1. cubic InMgRh₂ in Fm-3m: r²SCAN shear modulus 79 GPa, E 204 GPa
2. cubic AlLu₃N in Pm-3m: r²SCAN shear modulus 83.3 GPa, E 198 GPa
3. monoclinic Cu₂O₃Tl₂ in C2/m: r2SCAN+rVV10 shear modulus 21 GPa, E 56 GPa
4. hexagonal AsKZn in P6₃/mmc: r2SCAN+rVV10 shear modulus 28 GPa, E 67 GPa
5. monoclinic BaPS₃ in P2₁/c: r²SCAN shear modulus 13 GPa, E 34 GPa
6. Mg8O7(OH)2 in C2/m: r2SCAN+rVV10 shear modulus 99 GPa, E 240 GPa
7. α-ruthenium tetraphosphide: r²SCAN shear modulus 115 GPa, E 277 GPa
8. cubic Ac₂CdTe₄ in Fd-3m: r2SCAN+rVV10 shear modulus 11 GPa, E 29 GPa
9. orthorhombic TlCdI₃ (thallium cadmium triiodide) in Pnma: r2SCAN+rVV10 shear modulus 10 GPa, E 26 GPa
10. K2NbO3(OH) in Pc: r²SCAN shear modulus 27.2 GPa, E 70 GPa
11. tetragonal AlNaO₄Si in I-4: r²SCAN shear modulus 36 GPa, E 90.4 GPa [lab value: AlNaO4Si (nepheline, P63): shear modulus = 28.2 GPa (natural mineral, Southeast Tuva), Young's modulus = 70.1 GPa (natural mineral, Southeast Tuva)]
12. rhombohedral Bi₂InNaO₆ in R3: r²SCAN shear modulus 48 GPa, E 126 GPa